DFT results

| Formula | Space group | Method | Result |
|---|---|---|---|
| Bi3Pd8Sr4Sb | Fmm2 | DFT-r2SCAN | unit cell volume (Z = 4) 1561 Å³ |
| TiZrSr2O6 | Pmm2 | SevenNet-0 (machine-learned potential) | unit-cell volume 138.4 Å³; number of formula units Z 1 |
| ordered Ta0.5Nb0.5Bi | Pmm2 | DFT-HSE06 | volume of the conventional unit cell 179.8 Å³; number of atoms in the cell 8 |
| half-Heusler CoZrAs | - | DFT-PBE | cell volume V (Z = 4) 199.2 Å³ |
| Al3Cr8C | P422 | DFT-r2SCAN | unit cell volume (Z = 1) 140.5 Å³ |
| PbHfSe3 | Pm-3m | SevenNet-0 (machine-learned potential) | unit cell volume 139.6 Å³; number of formula units Z 1 |
| Zn2InO6P | C2/c | DFT-r2SCAN | volume of the unit cell (Z = 4) 464.8 Å³; volume per atom 11.62 Å³ |
| Al2Ni4ZrSc | P-6m2 | HSEsol | unit cell volume (8 atoms) 112.3 Å³; volume per atom 14.04 Å³ |